| crystal | space group | method | half-Heusler (C1_b) relative energy E_rel [meV per atom] |
|---|---|---|---|
| AcPtBi | P63/mmc | r²SCAN | -8 |